Q: What does r²SCAN+D3(BJ) give for C$_4$H$_{15}$B$_{11}$Br$_6$Pb (P$\bar{1}$)?
A: The mean electron effective mass is 1.01 m_e.